Compound, Symmetry, Theory, Remark, Result
BaSn2IF5, #51, r²SCAN, has imaginary modes, electronic contribution to the dielectric constant 4.01; n 2.00; optical birefringence 0.246; sub-gap reflectivity R 0.112; electronic polarisability 22.1 Å³ per formula unit; maximum polar-mode LO frequency ωLO 483 cm⁻¹
LaCr(AsO4)2, P-3m1, HSE06, -, electronic contribution to the dielectric constant 3.39; n 1.84; optical birefringence 0.020; sub-gap reflectivity R 0.088; electronic polarisability 17.7 Å³ per formula unit
TlBS2, #166, HSE06, -, electronic contribution to the dielectric constant 6.35; n 2.52; optical birefringence 0.140; sub-gap reflectivity R 0.186; electronic polarisability 13.1 Å³ per formula unit
Pt2SnO6, #12, HSE06, -, electronic contribution to the dielectric constant 5.50; n 2.35; optical birefringence 0.876; sub-gap reflectivity R 0.162; electronic polarisability 15.5 Å³ per formula unit